DFT results

According to HSE06+D3(BJ), La$_{2}$SeSAt$_{2}$ (space group Cm) has a unit cell volume (12 atoms) of 426.0 Å³ and a volume per atom of 35.50 Å³.

According to GGA-PBEsol, YCuSi (space group P63/mmc) has a unit cell volume (Z = 2) of 108.1 Å³.

According to rVV10, 1T-palladium disulfide (space group P$\bar{3}$m1) has a unit cell volume (3 atoms) of 54.81 Å³.

At the r2SCAN meta-GGA level, BaSr$_{3}$Mn$_{2}$Ti$_{2}$O$_{12}$ (space group P6$_{3}$/mmc) shows a unit cell volume of 479.2 Å³ and a number of formula units Z of 2.

At the r2SCAN meta-GGA level, In$_{2}$ZnSnN$_{4}$ (space group Pm) shows a unit cell volume of 117.1 Å³ and a number of atoms in the cell of 8.

At the PET-MAD-S 1.6 (machine-learned potential) level, ScHfIn (space group P4/nmm) shows a unit cell volume (Z = 2) of 141.6 Å³.

At the r2SCAN meta-GGA level, HoAgSe$_{2}$ (space group P2$_{1}$2$_{1}$2$_{1}$) shows a unit cell volume (Z = 4) of 392.8 Å³.

At the DFT-LDA level, Ga$_{2}$Al$_{2}$B$_{3}$Sb$_{7}$ (space group I$\bar{4}$m2) shows a unit cell volume (28 atoms) of 650.1 Å³.

At the PET-OMat-S (machine-learned potential) level, TaNi$_{3}$Ga$_{2}$ (space group P4/mmm) shows a unit cell volume of 77.78 Å³ and a number of formula units Z of 1.

According to MACE-MPA-0 (machine-learned potential), CsScO$_{2}$ (space group P6$_{3}$/mmc) has a unit cell volume (Z = 2) of 132.6 Å³.

According to GGA-PBEsol, Cs$_{7}$Ni$_{2}$F$_{11}$ (space group I4/mmm) has a unit cell volume (Z = 2) of 813.6 Å³ and a volume per atom of 20.34 Å³.

At the DFT-LDA level, Mo$_{3}$Cu (space group Pm$\bar{3}$m) shows a unit cell volume (Z = 1) of 55.84 Å³ and a volume per atom of 13.96 Å³.

According to r2SCAN meta-GGA, Na$_{2}$Pd$_{4}$As$_{2}$Cl (space group R$\bar{3}$m) has a unit cell volume (hexagonal axes, Z = 3) of 533.8 Å³.

At the PBE+D3 level, fcc copper shows a unit cell volume (4 atoms) of 45.77 Å³ and a volume per atom of 11.44 Å³.

At the HSE06 hybrid DFT level, Cu$_{2}$HgSnTeS$_{3}$ (space group Cm) shows a unit cell volume (Z = 2) of 377.9 Å³ and a volume per atom of 23.62 Å³.

According to GGA-PBEsol, GeSi$_{3}$O$_{8}$ (space group P3) has a unit cell volume (12 atoms) of 195.8 Å³ and a volume per atom of 16.32 Å³.